crystal  symmetry  system  functional  remark  result  experiment
rhombohedral Cs2UBr6Cl  R-3  -  hybrid DFT (HSE06)  -  calculated minimum vertical gap between the valence and conduction bands 1.78 eV  -
trigonal Ba3MgNp2O9  P-3m1  -  hybrid DFT (HSE06)  -  calculated minimum vertical gap between the valence and conduction bands 2.65 eV  -
orthorhombic SrCaCrF7  Pnma  -  hybrid DFT (HSE06)  -  calculated minimum vertical gap between the valence and conduction bands 5.94 eV  -
monoclinic PbMnInCl5  C2/c  -  hybrid DFT (HSE06)  -  calculated minimum vertical gap between the valence and conduction bands 4.16 eV; calculated energy gap including spin-orbit interaction 3.67 eV  -
spinel zinc gallium oxide  -  r2SCAN-optimized structure  B3LYP  -  calculated minimum vertical gap between the valence and conduction bands 4.93 eV  -
BaSr3Ge2  Pmc21  -  GW (G₀W₀@r2SCAN)  -  calculated minimum vertical gap between the valence and conduction bands 0.64 eV; Z factor at the valence band edge 0.71; quasiparticle renormalization factor Z at the CBM 0.72; calculated energy gap including spin-orbit interaction 0.64 eV; calculated minimum direct band gap with spin-orbit coupling 0.64 eV  -
Ga5As4P  C2221  -  r2SCAN+rVV10  -  calculated minimum vertical gap between the valence and conduction bands 1.29 eV  GaP0.2As0.8 (alloy, F-43m): band gap 1.65 eV (300 K, direct, electroreflectance)
triclinic TlBi2MnO6  P1  -  hybrid DFT (HSE06)  -  calculated minimum vertical gap between the valence and conduction bands 2.41 eV; calculated energy gap including spin-orbit interaction 2.28 eV  -
Dy(IO3)3  P21/c  -  DFT (r2SCAN)  4f levels left out  calculated minimum vertical gap between the valence and conduction bands 4.10 eV; calculated energy gap including spin-orbit interaction 3.98 eV; calculated minimum direct band gap with spin-orbit coupling 4.01 eV  -
tetragonal Rb2HgPdBr6  I4/mmm  -  hybrid DFT (HSE06)  -  calculated minimum vertical gap between the valence and conduction bands 1.74 eV; calculated energy gap including spin-orbit interaction 1.52 eV; calculated minimum direct band gap with spin-orbit coupling 1.75 eV  -
monoclinic Cs2KLi2I5  C2/m  -  hybrid DFT (HSE06)  -  calculated minimum vertical gap between the valence and conduction bands 4.81 eV  -
monoclinic Ac2P3N7  C2/c  -  hybrid DFT (HSE06)  -  calculated minimum vertical gap between the valence and conduction bands 4.44 eV; calculated energy gap including spin-orbit interaction 4.22 eV; calculated minimum direct band gap with spin-orbit coupling 4.44 eV  -
rock-salt barium monoxide  Fm-3m  -  hybrid DFT (HSE06)  -  calculated minimum vertical gap between the valence and conduction bands 3.32 eV  smallest direct gap 3.98 eV (NaCl type, single crystal, 2 K, direct gap at X point)
Ba2Ca2P2Se  I4/mmm  -  hybrid DFT (HSE06)  -  calculated minimum vertical gap between the valence and conduction bands 1.16 eV; calculated energy gap including spin-orbit interaction 1.00 eV  -
monoclinic Li2Cr3PaN6  C2/m  -  hybrid DFT (HSE06)  -  calculated minimum vertical gap between the valence and conduction bands 0.16 eV  -
tetragonal Zn4Sb5I  I-4  -  r2SCAN+rVV10  -  calculated minimum vertical gap between the valence and conduction bands 0.81 eV  -